Simulation summary

Q: What does r2SCAN+rVV10 give for tetragonal Na$_{3}$Cd$_{5}$ in I$\bar{4}$m2, no. 119?
A: The volume is 22.3 Å3/atom.

Q: What does r2SCAN with HSE06 band edges give for the point defect Eu$_{Ag}$ in tetragonal AgAl$_{3}$As$_{2}$Se$_{2}$ in P$\bar{4}$m2, no. 115 (in the growth that favours it most) (remark: further charges may be stable)?
A: The formation energy in the +2 charge state with the Fermi level at the valence band maximum is 0.92 eV and the formation energy in the +1 charge state with the Fermi level at the valence band maximum is 0.59 eV.

Task: estimate the r2SCAN+rVV10 result for monoclinic Rb$_{2}$In$_{2}$As$_{2}$O in C2/m, no. 12 (at 300 K).
Answer: κ$_{L}$ along a 2.5 W/(m K), κ$_{ph}$ ∥ b 2.5 W/(m K) and lattice thermal conductivity along [001] 1.2 W/(m K)

Task: estimate the hybrid DFT (HSE06) result for monoclinic CrP$_{2}$O$_{7}$ in P2$_{1}$, no. 4.
Answer: maximum absolute site-projected moment within Cr spheres 1.71 μB